First-principles data

1. Aea2 Si2CN4(100) with a P63/mmc Er(0001) overlayer: r2SCAN+rVV10 with HSE06 band edges (remark: this method failed a lab check: a barrier's change between two metals on one substrate; 4f levels left out) n-type Schottky barrier height 2.06 eV, p-type Schottky barrier height 3.71 eV
2. Ru4FeGa5 (1 1 0) [P4/mmm, tetragonal], 6.3 Å film: DFT-PBEsol net magnetization 0.18 μB/atom
3. MgVO2 [Fd-3m, cubic], at 600 K: r2SCAN+U phononic part of the thermal conductivity 14 W/m-K, κL (isotopically pure) 14 W/m-K, phonon thermal conductivity κph in grains of size 100 nm 8.4 W/m-K, lattice heat diffusivity 3.6 mm²/s, constant-volume heat capacity 3.98 MJ/(m³ K), heat-capacity-weighted anharmonic phonon linewidth as a percentage of frequency 1.6
4. ScRuCuSn [F-43m, cubic], on the lattice of ScCoCuSn: DFT-PBEsol elastic modulus C44 86.14 GPa, isotropic Poisson ratio (VRH) 0.386, polycrystalline longitudinal elastic wave velocity vl 5.364 km/s, polycrystalline transverse sound velocity 2.311 km/s, θD from elastic constants 315.2 K
5. C10H22Cl4N2Pd [P21/c, monoclinic]: r2SCAN+rVV10 shifted to the HSE06 gap refractive index at 589 nm at 44° to the c axis 1.73, nb(589 nm) 1.74, principal refractive index at 589 nm (45° from a) 1.76
6. SrCaPd2P2 [P-3m1, trigonal]: DFT-r2SCAN reflectivity (450 nm) 40 %, reflectivity (550 nm) 49 %, reflectivity (633 nm) 50 %, reflectivity (650 nm) 48 %
7. Ba2Ru3O10 [C2/m, monoclinic]: DFT-r2SCAN modulus of rigidity 54 GPa, modulus of elasticity 139 GPa
8. Ni2GaS4 [Fd-3m, cubic]: DFT-r2SCAN mean atomic volume 16.4 Å3/atom
9. Ni3AuAl2 [P4/mmm]: DFT-r2SCAN modulus of rigidity 59.2 GPa, modulus of elasticity 160 GPa, Poisson's ratio σ 0.35, ρ 9.50 g/cc, hydrostatic bulk modulus 180 GPa, A^U 4.1
10. Ti2Ni [I4/mmm, tetragonal], +2.4% biaxial strain in the (001) plane, other dimensions held: EAM (force field) (remark: without LO-TO splitting) highest-frequency Γ mode without LO–TO splitting 250 cm-1
11. Pd5Ag5Au2 [C2/m, monoclinic]: DFT-r2SCAN D(EF) with spin-orbit interaction 0.32 per eV per atom
12. CsGaGeO4 [P63, hexagonal]: r2SCAN shifted to the HSE06 gap n(E ⊥ c) at 589 nm 1.69, refractive index at 589 nm for light polarized along c 1.67
13. SrRuO3 (SRO) [C2/m, monoclinic], (0 0 1) facet, terminated by Sr over O, from the bulk band edges: DFT-HSE06 surface EA 4.11 eV
14. MgAs2O6 [P-31m, trigonal]: DFT-HSE06 calculated band gap 5.34 eV
15. Lu2ZnS4 [P-3m1, trigonal], gap: HSE06, wavelength: 589, thickness: 500: r2SCAN+rVV10 with independent particles and HSE06's gap, where absorption reaches 1 per μm (remark: 1.35 eV above the gap) photon energy at α = 1 × 10⁴ cm⁻¹ 3.23 eV
16. Cd2SnS3 [C2/m], C2/m order: DFT-r2SCAN mean atomic volume 21.7 Å3/atom